Simulation summary

| Compound | Symmetry | System | Theory | Result |
|---|---|---|---|---|
| tetragonal YC2 | I4/mmm | -1% uniaxial strain along [001] | GGA-PBEsol | ρ0λ within the basal plane 11.84 10⁻¹⁶ Ω m²; ρλ along the c-axis 8.027 10⁻¹⁶ Ω m²; strain energy 2.113 meV/atom; tension-positive uniaxial stress -5.238 GPa |
| ZnSrGeS4 | I-4 | - | GGA-PBEsol | net magnetization 0.00 μB/atom |